Rb3Ag2NiBr9 (P-3m1) by HSE -> computed E_gap 0.00 eV
CuSr2Ge2O7 (P-421m, no. 113) by HSE -> computed E_gap 3.81 eV
BiVO4 (bismuth vanadium tetraoxide) (Ama2, no. 40) by r²SCAN -> computed E_gap 3.05 eV
ZnPdSc4 (P4/mmm, no. 123) by r²SCAN -> computed E_gap 0.00 eV
AlBa3 (Cmcm, no. 63) by r²SCAN -> computed E_gap 0.00 eV
MnCr2S4 (manganese thiochromite) (C2/m, no. 12) by r²SCAN -> computed E_gap 0.98 eV
Na2GaAlO4 (I-4) by HSE -> computed E_gap 5.28 eV
dimorphite (As4S3) (Pnma) by RPBE (remark: it relaxed far from the starting structure) -> computed E_gap 2.74 eV
Sn2GaLa6 (P-62m, no. 189), (10-10) surface, 7.1 Å film by HSE -> computed E_gap 0.00 eV
Al3PdMg2 (P63/mmc, no. 194) by r²SCAN -> computed E_gap 0.00 eV
Heusler AlPd2Ti (Fm-3m, no. 225) by HSEsol -> computed E_gap 0.00 eV
PSF3 (trifluorophosphine sulfide) (Pmn21, no. 31) by rVV10 -> computed E_gap 4.00 eV
Cu3TlSe2 (C2/m, no. 12) by GW (G0W0 from r2SCAN) -> computed E_gap 0.35 eV
C7H8N4S (P21, no. 4) by HSE -> computed E_gap 3.44 eV
YTlSe2 (P63/mmc, no. 194) by HSE -> computed E_gap 1.74 eV
Cu2CeP2 (P-3m1, no. 164) by HSE -> computed E_gap 0.93 eV